DFT results

Task: estimate the PET-OMat-S (machine-learned potential) result for LaIr3 (space group R-3m, rhombohedral).
Answer: conventional cell volume (hexagonal axes, 36 atoms) 677.0 Å³

Q: What does DFT (r2SCAN) give for Sb3AsSe3 (space group R3m, rhombohedral)?
A: The unit cell volume (hexagonal axes, Z = 3) is 708.2 Å³.

Q: What does r2SCAN+D4 give for 1T-ZrS2 (space group P-3m1, trigonal)?
A: The conventional cell volume (Z = 1) is 69.63 Å³.

Task: estimate the DFT (r2SCAN) result for NaAl(CO3)(OH)2 (space group Imma).
Answer: conventional cell volume (Z = 4) 389.6 Å³ and volume per atom 9.740 Å³

Q: What does DFT (PBEsol) give for Mo4CuGa (space group I422, tetragonal)?
A: The conventional cell volume (Z = 2) is 175.2 Å³ and the volume per atom is 14.60 Å³.

Q: What does hybrid DFT (HSE06) give for Zn4Se3Te (space group Cm, monoclinic)?
A: The unit cell volume is 393.6 Å³ and the number of formula units Z is 2.

Q: What does LAK give for wurtzite GaAs (space group P63mc)?
A: The unit-cell volume is 95.46 Å³ and the number of formula units Z is 2.

Task: estimate the hybrid DFT (HSE06) result for Sr2NbIrO6 (space group Fm-3m).
Answer: unit cell volume 505.8 Å³, number of atoms in the cell 40 and volume per atom 12.64 Å³